First-principles data

In4AlAs5 (space group Imm2) by mBEEF => hole effective mass m_h* harmonically averaged over directions 0.085 m0
Cr2IrB2 (space group #58) by r2SCAN => N(E_F) 0.42 per eV per atom
Na2TiSiS5 (space group Cmc21) by r2SCAN + spin-orbit coupling => spin splitting ΔE_VB 0.00 meV, conduction-electron spin splitting 0.00 meV
NaAg4F5 (space group #87), (310) surface by r2SCAN+rVV10 => surface formation energy 0.57 J/m^2